Calculated properties

At the r2SCAN+U level, Mn4Si5O15 (space group P-1, #2) shows a total magnetic moment per formula unit of 0.00 μB.
At the r2SCAN+U+rVV10 level, Fe2Cr2O9 (space group P-1) shows a total magnetic moment per formula unit of 0.00 μB.
According to vdW-DF3-opt2, Zn2P2Se6 (zinc phosphorus triselenide) (space group C2/m, #12) has a net magnetic moment per formula unit of 0.00 μB.
At the r²SCAN level, LiMnH2 (space group P4/mmm, #123) shows a total magnetic moment per formula unit of 0.00 μB.
At the r2SCAN+rVV10 level, Ca3ZnO (space group Imma, #74) shows a net moment per formula unit of 0.00 μB.
According to r²SCAN, ThZrO4 (space group R-3m, #166) has a total magnetic moment of 0.00 μB/formula unit.
According to LDA, Ni3Pd (space group Cmmm, #65) (remark: another spin order may be lower) has a total magnetic moment per formula unit of 1.77 μB.
At the r2SCAN+D3(BJ) level, Hf2VTe6 (space group C2/m, #12) (remark: other calculations of this phase find no net moment) shows a magnetic moment per formula unit of 1.83 μB.
At the r2SCAN+rVV10 level, Cs2Mn7As4Te2 (space group Pmm2, #25) shows a net magnetic moment per formula unit of 5.00 μB.
According to r2SCAN+rVV10, Rb2LiFeAs2 (space group Ibam, #72) has a magnetic moment of 0.00 μB per formula unit.
According to RPBE, CoFe (space group Pm-3m, #221) (remark: doubtful: the cells may differ in a second way, such as a distortion that only some of them made, so their differences needn't come from the stated change) has a magnetic moment of 4.51 μB/formula unit.
At the r2SCAN+rVV10 level, LiBi4S7 (space group P1, #1) shows a total spin moment per formula unit of 0.00 μB.
At the r²SCAN level, MnFePt2 (space group Pmmm, #47) (remark: not the ground state) shows a total spin moment of 8.10 μB/formula unit.
According to r²SCAN, VZn2 (space group I4/mmm, #139) has a magnetic moment of 0.00 μB/formula unit.
According to r2SCAN+rVV10, AgCrP2S6 (silver chromium thiophosphate) (space group P2/c, #13) has a magnetic moment per formula unit of 0.00 μB.
According to GGA-PBEsol, Ba2GaSiC6 (space group P-6m2) has a net magnetic moment of 0.00 μB/formula unit.
At the r²SCAN level, ScRhZn (space group I4mm, #107) shows a net magnetic moment of 0.00 μB per formula unit.
According to r2SCANh, Ag3Al2Te4I (space group P1, #1) has a net moment per formula unit of 0.00 μB.
At the LDA level, MnPdAl2 (space group P4/mmm, #123) shows a net magnetic moment of 1.90 μB/formula unit.
At the r²SCAN level, Na4ScNp3S8 (space group R-3m, #166) shows a magnetic moment of 12.0 μB per formula unit.
At the HSE level, CuTa2O6 (copper(II) tantalate) (space group P-421m, #113) (remark: another spin order may be lower) shows a total spin moment of 1.00 μB per formula unit.
According to r²SCAN, NaSnF3 (sodium tin trifluoride) (space group R-3, #148) has a total magnetic moment per formula unit of 0.00 μB.
At the r²SCAN level, La4Pb2O (space group I4/mmm) shows a total spin moment per formula unit of 1.56 μB.
At the r²SCAN level, AgAlSiS4 (space group I-4) shows a total spin moment of 0.00 μB/formula unit.
According to r²SCAN, BaAl2O4 (barium aluminum oxide) (space group Ama2, #40) has a magnetic moment per formula unit of 0.00 μB.
According to optB86b-vdW, SrInI2F (space group P4/nmm, #129) has a total magnetic moment per formula unit of 0.00 μB.
At the r²SCAN level, CrNi6In (space group P4/mmm, #123) (remark: the magnetic order is undecided) shows a net magnetic moment of 1.4 μB/formula unit.
According to r2SCAN+rVV10, Sr6AgN (space group C2/m, #12) has a total magnetic moment of 0.63 μB/formula unit.
According to GGA-PBEsol, CdOsF6 (space group R-3, #148) (remark: other calculations of this phase find no net moment) has a net magnetic moment per formula unit of 2.0 μB.
At the HISS level, Fe3Al (triiron aluminide) (space group Fm-3m, #225) (remark: doubtful: the cells may be in different spin or electronic states, so their differences needn't come from the stated change) shows a magnetic moment of 8.76 μB per formula unit.
According to GGA-PBEsol, CaMnSi (space group P4/nmm, #129) (remark: other calculations of this phase find no net moment) has a total spin moment of 1.78 μB per formula unit.
According to r²SCAN, Zr3WN6 (space group R3, #146) has a magnetic moment of 0.00 μB per formula unit.